Calculated properties

crystal, symmetry, system, method, result
InGeSe, R-3m, -, r²SCAN+rVV10, hole mass (in the ab plane) 1.3 m_e; hole mass (along c) 0.076 m_e
ErNi6Si4, P-6m2, "(20-21) surface, no spin", r2SCAN meta-GGA, surface energy 1.74 J/m²